SevenNet-0 (machine-learned potential) run on Si3HfCN3 (space group P4mm) finished: unit-cell volume = 76.32 Å³, number of formula units Z = 1
DFT-LDA run on alpha-CdSO4 finished: volume of the conventional unit cell = 141.7 Å³, number of formula units Z = 2
DFT (PBE) run on CoNi3Si8 (space group Cmmm) finished: unit cell volume = 316.2 Å³, number of atoms in the cell = 24
PET-OMAD-S (machine-learned potential) run on In4Ga2P3Sb2As (space group Cm) finished: unit cell volume = 638.9 Å³, number of atoms in the cell = 24, volume per atom = 26.62 Å³
PET-OMat-S (machine-learned potential) run on B2 NiTi (space group Pm-3m) finished: unit cell volume (2 atoms) = 27.12 Å³, volume per atom = 13.56 Å³
HSE06 hybrid DFT run on RbAgTe (space group P-6m2) finished: conventional cell volume (3 atoms) = 106.2 Å³
DFT (PBEsol) run on A15 V3Ga finished: volume of the conventional unit cell (8 atoms) = 105.4 Å³, volume per atom = 13.18 Å³
DFT (PBE) run on Gd2MnCl (space group P3m1) finished: volume of the unit cell = 218.5 Å³, number of formula units Z = 2
DFT (PBEsol) run on MgGePAs (space group I212121) finished: cell volume = 371.6 Å³, number of formula units Z = 4
r2SCAN meta-GGA run on Ho6Ir2Au (space group P-6) finished: unit cell volume = 217.8 Å³, number of atoms in the cell = 9, volume per atom = 24.20 Å³
DFT-LDA run on Be2Ru (space group P63/mmc) finished: volume of the conventional unit cell = 110.0 Å³, number of formula units Z = 4
r²SCAN+U run on MgNiMoO(PO4)2 (space group Pnma) finished: cell volume (56 atoms) = 667.0 Å³
HSE06 hybrid DFT run on PdSnSb2 (space group Cmmm) finished: cell volume = 195.5 Å³, number of atoms in the cell = 8
DFT (PBEsol) run on HfTaSi (space group I4/mmm) finished: unit cell volume = 208.9 Å³, number of atoms in the cell = 12, volume per atom = 17.40 Å³
DFT (PBEsol) run on Ag2LaNdO4 (space group I-4m2) finished: volume of the unit cell (Z = 2) = 250.7 Å³
r²SCAN+rVV10 run on Cu2CdGeTe2Se2 (space group C2) finished: volume of the conventional unit cell (16 atoms) = 406.7 Å³